Ni1 Pt2 Ru1 Si2 [#166] by DFT-LDA => cell volume V (hexagonal axes, Z = 3) 257.3 Å³
Al3 Sc5 [#123] by GGA-PBEsol => volume of the unit cell (Z = 1) 161.2 Å³, volume per atom 20.16 Å³
Ca3 La1 Pb8 [#115] by optB88-vdW => unit cell volume (12 atoms) 417.2 Å³
Mo3 W1 [#225] by SevenNet-0 (machine-learned potential) => unit cell volume 256.4 Å³, number of formula units Z 4
Al3 As2 Bi3 In3 P1 [#8] by GGA-PBE => unit cell volume 738.0 Å³, number of formula units Z 2, volume per atom 30.75 Å³
Cd2 K1 Na2 Rb1 Te4 [#21] by r²SCAN => cell volume 692.7 Å³, number of formula units Z 2
NbW4Mo [P3m1] by PET-OMAD-S (machine-learned potential) => cell volume V 95.43 Å³, number of atoms in the cell 6, volume per atom 15.90 Å³
Fe1 Sb1 Se3 [#146] by GGA-PBEsol => unit cell volume (hexagonal axes) 662.1 Å³, number of atoms in the cell 30
Ba1 Ge2 Pb1 Rh1 [#42] by BEEF-vdW => unit cell volume 498.0 Å³, number of formula units Z 4
Lu5 N17 Si9 [#111] by r²SCAN => cell volume V 380.7 Å³, number of atoms in the cell 31
Ga1 Zr3 [#221] by r²SCAN => volume of the unit cell 81.93 Å³, number of atoms in the cell 4, volume per atom 20.48 Å³
La2 Mg1 O6 Ti1 [#148] by GGA-PBEsol => volume of the unit cell (hexagonal axes, 30 atoms) 358.6 Å³
cubic perovskite PbSnO3 [Pm-3m] by r²SCAN => cell volume 67.96 Å³, number of atoms in the cell 5
Ru1 Si1 Zr1 [#189] by MACE-MPA-0 (machine-learned potential) => cell volume V (9 atoms) 145.4 Å³
Au3AsSe4 [P-43m] by SCAN+rVV10 => cell volume (8 atoms) 198.0 Å³
Ge1 S6 Se2 Sn3 [#1] by GGA-PBEsol => conventional cell volume 330.5 Å³, number of formula units Z 1
Co1 Mo1 Ti2 [#225] by GGA-PBEsol => unit cell volume (16 atoms) 221.5 Å³, volume per atom 13.85 Å³
C14 Mg13 N28 Rh1 [#164] by GGA-PBEsol => unit cell volume (Z = 1) 605.9 Å³
Ca3 Pd4 Sn2 [#12] by GGA-PBEsol => volume of the unit cell (18 atoms) 397.6 Å³
MgCdZn4Te6 [Cm] by MACE-MPA-0 (machine-learned potential) => unit cell volume 762.1 Å³, number of formula units Z 2
Nb3 Ru1 [#123] by HISS => cell volume V (Z = 1) 66.51 Å³
C1 Mo2 [#58] by r2SCAN+D3(BJ)+SOC => cell volume V (Z = 2) 73.57 Å³
wurtzite InN [#186] by HSE => conventional cell volume (4 atoms) 61.94 Å³
Co2 La3 Zn3 [#63] by r²SCAN => cell volume V 704.3 Å³, number of formula units Z 4, volume per atom 22.01 Å³